Computed values

[SCAN+rVV10] PdCoTiZr, (110) slab, thickness ≈ 8 Å, indices referred to the ordered cell: WF = 4.02 eV
[r2SCAN] tetragonal Cu6Sr2P5 (107) (No. 139), outermost layer Cu, subsurface CuP: WF = 3.78 eV